First-principles data

crystal; symmetry; theory; one-dimensional root-mean-square displacement of aluminum at 0 K [pm]; one-dimensional root-mean-square displacement of aluminum at room temperature [pm]; one-dimensional root-mean-square displacement of bromine at 0 K [pm]; one-dimensional root-mean-square displacement of bromine at room temperature [pm]; one-dimensional root-mean-square displacement of tellurium at 0 K [pm]; one-dimensional root-mean-square displacement of tellurium at room temperature [pm]
ordered AlTeI0.5Br0.5; Cm; r²SCAN; 5.7; 15.1; 6.2; 20.7; 4.5; 15.3